Calculated properties

## C₃H₁₂NNaO₈P₂ in P1̄, N vacancy defect, equilibrated with the crystal's decomposition phases
r2SCAN+rVV10 with HSE06 band edges results
remark: further charges may be stable
energy of defect formation with the Fermi level at the gap centre: 0.22 eV

## ScTaO4 in Pnc2, interstitial O, in the growth that favours it most
r2SCAN with HSE06 band edges results
remark: further charges may be stable
energy of defect formation with the Fermi level at the gap centre: 2.77 eV

## BaMg3(CO3)4 in R32, Li on Mg's site, in the growth that favours it most
r2SCAN with HSE06 band edges results
remark: further charges may be stable
energy of defect formation with the Fermi level at the gap centre: -0.87 eV

## Sr4Nb2O9 in P63/m, O vacancy, site 12i at 0.08 0.35 0.6, in the growth that favours it most
r2SCAN with HSE06 band edges results
remark: further charges may be stable
energy of defect formation with the Fermi level at the gap centre: -0.31 eV

## MgCuP in Pnma, Li atom occupying a Mg lattice site, at the defect's most favorable μ limit
r2SCAN with HSE06 band edges results
energy of defect formation with the Fermi level at the gap centre: -0.14 eV

## Mg2GaPN4 in Pmn21, Zn on Ga's site, in the growth that favours it most
r2SCAN with HSE06 band edges results
remark: further charges may be stable
energy of defect formation with the Fermi level at the gap centre: 0.77 eV

## CdP₄ (cadmium tetraphosphide) in P2₁/c, C atom occupying a P lattice site, site 4e, (x, y, z) = (0.4, 0.6, 0.1), μ limit with the lowest defect E_form
r2SCAN with HSE06 band edges results
energy of defect formation with the Fermi level at the gap centre: 1.61 eV

## MgB₇ (magnesium heptaboride) in Imma, H interstitial, at the defect's most favorable μ limit
r2SCAN with HSE06 band edges results
energy of defect formation with the Fermi level at the gap centre: 0.95 eV

## Li₃SmSb₂ in P3̄m1, Sm interstitial, at the defect's most favorable μ limit
r2SCAN with HSE06 band edges results
remark: further charges may be stable
energy of defect formation with the Fermi level at the gap centre: 1.34 eV

## CsNiCl3-type cesium cadmium tribromide, In atom occupying a Cd lattice site, at the defect's most favorable μ limit
r2SCAN+rVV10 with HSE06 band edges results
remark: further charges may be stable
energy of defect formation with the Fermi level at the gap centre: 0.00 eV

## K5Y2Si4O13F in P21/m, P on Si's site, site 2e at 0.21 0.25 0.08, in the growth that favours it most
r2SCAN with HSE06 band edges results
energy of defect formation with the Fermi level at the gap centre: 0.05 eV

## Ge3N4 in P31c, N vacancy, site 6c at 0.0 0.68 0.04, in equilibrium with the phases into which the crystal would decompose
r2SCAN with HSE06 band edges results
remark: further charges may be stable
energy of defect formation with the Fermi level at the gap centre: 2.71 eV

## beta-silver vanadium trioxide in Cm, Tm atom occupying an Ag lattice site, Wyckoff 2a, (x, y, z) = (0.3, 0, 0.91), μi fixed by the compound's decomposition products
r2SCAN with HSE06 band edges results
remark: further charges may be stable
energy of defect formation with the Fermi level at the gap centre: 1.27 eV

## Ca6GaN5 in P63/mcm, N on Ga's site, in the growth that favours it most
r2SCAN with HSE06 band edges results
remark: further charges may be stable
energy of defect formation with the Fermi level at the gap centre: 1.89 eV

## BiSe₂ (bismuth diselenide) in C2/m, S atom occupying a Se lattice site, 4i, frac. coords. 0.35 0 0.39, growth conditions minimizing the defect's E_form
r2SCAN+rVV10 with HSE06 band edges results
energy of defect formation with the Fermi level at the gap centre: 0.02 eV

## BiIn₂Se₄ in P4/nnc, S atom occupying a Se lattice site, at the defect's most favorable μ limit
r2SCAN+rVV10 with HSE06 band edges results
remark: further charges may be stable
energy of defect formation with the Fermi level at the gap centre: 0.13 eV

## SnGeS₃ in P2₁/c, Pr atom occupying a Sn lattice site, at the defect's most favorable μ limit
r2SCAN+rVV10 with HSE06 band edges results
remark: further charges may be stable
energy of defect formation with the Fermi level at the gap centre: 0.87 eV

## Ba₂HfSe₂S₂ in I4/mmm, Ba vacancy defect, at the defect's most favorable μ limit
r2SCAN+rVV10 with HSE06 band edges results
remark: further charges may be stable
energy of defect formation with the Fermi level at the gap centre: 1.64 eV

## Sr₃Al₂P₄ in C2/c, Co atom occupying an Al lattice site, at the defect's most favorable μ limit
r2SCAN with HSE06 band edges results
energy of defect formation with the Fermi level at the gap centre: 1.00 eV

## HgBeTe₂ in I4̄2d, Be interstitial, at the defect's most favorable μ limit
r2SCAN+rVV10 with HSE06 band edges results
remark: further charges may be stable
energy of defect formation with the Fermi level at the gap centre: 2.46 eV

## stannite-type copper cadmium tin selenide, Cd on the Cu site, at the defect's most favorable μ limit
r2SCAN with HSE06 band edges results
remark: further charges may be stable
energy of defect formation with the Fermi level at the gap centre: 0.12 eV

## In2S3 in R-3c, F on S's site, in the growth that favours it most
r2SCAN with HSE06 band edges results
energy of defect formation with the Fermi level at the gap centre: -0.37 eV

## Ca₃Ge₄ in P6₃/m, In atom occupying a Ge lattice site, 6h position, fractional coordinates 0.37, 0.06, 0.25, optimal growth conditions for forming this defect
r2SCAN with HSE06 band edges results
energy of defect formation with the Fermi level at the gap centre: 0.78 eV

## Cs₃Y(PO₄)₂ in P2₁, O vacancy defect, 2a (0.43, 0.32, 0.99), allowed μi giving the lowest defect ΔHf
r2SCAN with HSE06 band edges results
remark: further charges may be stable
energy of defect formation with the Fermi level at the gap centre: 0.82 eV

## Ba₅Si₂N₆ in P2₁2₁2₁, Al atom occupying a Si lattice site, Wyckoff 4a, (x, y, z) = (0.19, 0.38, 0.15), μi fixed by the compound's decomposition products
r2SCAN with HSE06 band edges results
energy of defect formation with the Fermi level at the gap centre: 0.45 eV

## Be2Ge2AsP3 in C2, Al on Be's site, in the growth that favours it most
r2SCAN with HSE06 band edges results
energy of defect formation with the Fermi level at the gap centre: 0.56 eV

## Bi₃SbTe₆ in R3̄m, H interstitial, at the defect's most favorable μ limit
r2SCAN+rVV10 with HSE06 band edges results
remark: further charges may be stable
energy of defect formation with the Fermi level at the gap centre: 1.54 eV

## ordered Mg₀.₅Hg₀.₂₅Zn₀.₂₅S in I4̄2m, Li atom occupying a Mg lattice site, at the defect's most favorable μ limit
r2SCAN with HSE06 band edges results
remark: further charges may be stable
energy of defect formation with the Fermi level at the gap centre: 0.34 eV

## Cd₄BeSe₅ in I4̄, Cd interstitial, at the defect's most favorable μ limit
r2SCAN+rVV10 with HSE06 band edges results
energy of defect formation with the Fermi level at the gap centre: 1.32 eV

## tetragonal lead(II) tellurite, N atom occupying an O lattice site, 4a (0.06, 0.88, 0.95), allowed μi giving the lowest defect ΔHf
r2SCAN with HSE06 band edges results
energy of defect formation with the Fermi level at the gap centre: 3.21 eV

## wurtz-stannite Li₂CdSiS₄, Si vacancy defect, at the defect's most favorable μ limit
r2SCAN with HSE06 band edges results
remark: further charges may be stable
energy of defect formation with the Fermi level at the gap centre: 2.25 eV

## CuHg2GaS4 in I-4, Cu on Ga's site, in the growth that favours it most
r2SCAN with HSE06 band edges results
remark: further charges may be stable
energy of defect formation with the Fermi level at the gap centre: 0.58 eV